compound & space group & system & method & remark & result \\
\hline
AGGS & No. 1 & - & DFT-r2SCAN & - & second-order elastic constant C44 9.6 GPa; second-order elastic constant C55 18.2 GPa; second-order elastic constant C66 15.3 GPa; second-order elastic constant C14 -0.6 GPa; second-order elastic constant C15 1.8 GPa; second-order elastic constant C16 -0.4 GPa \\
ordered Mg0.125Zn0.875Se & No. 216 & - & DFT-r2SCAN & - & powder SHG coefficient 16.7 pm/V; maximum SHG coefficient d for parallel pump and harmonic polarizations 22.8 pm/V; index of refraction (n) 2.471; Miller δ 0.125 pm/V \\
HfZr3Se12 & Cm & - & rVV10 & - & calculated band gap 0.1 eV \\
Cd3Mg2TeS4(100) surface & No. 119 & terminated by Cd3Mg2TeS4 over Cd3Mg2TeS4, from the bulk band edges & r²SCAN+rVV10 & - & valence band maximum below the vacuum level 5.5 eV \\
Ge2SiS4 & No. 14 & As(Ge), crystallographic site 4e at (0.03, 0.17, 0.28), synthesis conditions most favoring the defect & r²SCAN+rVV10 with HSE06 band edges & further charges may be stable & defect formation enthalpy with the Fermi energy at midgap 1.11 eV \\
RuNiTi2Sb2 & No. 122 & - & DFT-r2SCAN & - & electron Fröhlich coupling constant 0.332; electron-polaron binding energy E_b 12 meV; polaronic electron mass 1.1 m_e; Fröhlich coupling constant α for holes 0.289; hole polaron binding energy 10 meV; m_pol (holes) 0.82 m_e \\
YMgPd6 & P4/mmm & - & DFT-r2SCAN & - & ρ × λ (worst axis) 12.1 ×10⁻¹⁶ Ω m² \\
Bi2CaO4 & No. 12 & - & DFT-r2SCAN & - & second-order elastic constant C46 11.6 GPa \\